MACE-MPA-0 (machine-learned potential) gives Fe3Si (Fm-3m) (-1.2% uniaxial strain along [110]) a lowest optical phonon at the zone centre (negative if imaginary) of 191.7 cm⁻¹. r2SCAN shifted to the HSE06 gap gives ZnGa2Se3S (P1) a refractive index at long wavelengths of 2.51, an electronic permittivity of 6.32, a refractive index at 589 nm of 2.68, a birefringence at long wavelengths of 0.020, a birefringence at 589 nm of 0.033 and an onset of direct absorption at 1 per μm of 2.74 eV. r2SCAN with HSE06 band edges gives a native sulfur interstitial (S_i) in lanthanum indium sulfide (LaInS3) (Pnma) (growth conditions most conducive to defect formation) a formation energy with Fermi level in mid gap of 1.94 eV. r2SCAN+rVV10 gives Pd2Se2IBr3 (Pm) (in the Pd2Te2IBr3 lattice) a lowest optical phonon at the zone centre (negative if imaginary) of -98.42 cm⁻¹. r2SCAN + spin-orbit coupling gives electrons in CsNbF6 (R-3) (remark: The electrons are so heavy that they may hop rather than move in bands, which the calculation assumes) a Seebeck coefficient at 300 K (doping 1e+18 per cm³) of -832 μV/K, a Seebeck coefficient at 300 K (doping 1e+19 per cm³) of -633 μV/K, a Seebeck coefficient at 300 K (doping 1e+20 per cm³) of -435 μV/K and a Seebeck coefficient at 300 K (doping 1e+21 per cm³) of -235 μV/K. r²SCAN gives barium copper zinc silicide (BaCuZnSi2) (I-4m2) an interband ε2 (0.5 eV) of 30, an interband ε2 (0.75 eV) of 18, an interband ε2 (1 eV) of 7.7, an interband ε2 (1.25 eV) of 8.8, an interband ε2 (1.5 eV) of 13 and an interband ε2 (2 eV) of 13. r2SCAN+rVV10 predicts that ordered MgTe0.5S0.5 (R3m) (at T = 300 K) has a lattice thermal conductivity within one 100 nm grain (a) of 8.0 W/(m K), a lattice thermal conductivity within one 100 nm grain (b) of 8.0 W/(m K) and a lattice thermal conductivity within one 100 nm grain (c) of 4.1 W/(m K). r2SCAN+rVV10 with HSE06 band edges predicts that a phosphorus dopant on a sulfur site (PS) in InS (indium(II) sulfide) (R3m) (under growth conditions most conducive to the defect, on the 3a site at (0, 0, 0.29)) has a formation energy with Fermi level in mid gap of 1.07 eV.